Computed values

According to r2SCAN meta-GGA, Zr10FeSb5 (I422, No. 97) has a states at Fermi level with spin-orbit coupling of 0.67 per eV per atom.
At the r2SCAN meta-GGA level, Y2Ag2Au (I4/mmm) shows a states at Fermi level with spin-orbit coupling of 0.53 per eV per atom.
At the r2SCAN meta-GGA level, La2RuIr3Si4 (P-4m2) shows a states at Fermi level with spin-orbit coupling of 0.30 per eV per atom and a cohesive energy with spin-orbit coupling of 6.24 eV/atom.
At the r2SCAN meta-GGA level, Y2Cu2Sn (Immm, No. 71) shows a states at Fermi level with spin-orbit coupling of 0.65 per eV per atom.
At the r2SCAN meta-GGA level, TaPd2Pt8 (C2/m, No. 12) shows a states at Fermi level with spin-orbit coupling of 0.96 per eV per atom.
At the r2SCAN+rVV10 level, Tl3Br7F (Cm, No. 8) shows a states at Fermi level with spin-orbit coupling of 0.23 per eV per atom.
At the r2SCAN meta-GGA level, AlHf4S8 (F-43m, No. 216) shows a states at Fermi level with spin-orbit coupling of 0.32 per eV per atom and a cohesive energy with spin-orbit coupling of 5.57 eV/atom.
At the r2SCAN meta-GGA level, LaAu2GaSi (P4/nmm, No. 129) shows a states at Fermi level with spin-orbit coupling of 0.35 per eV per atom.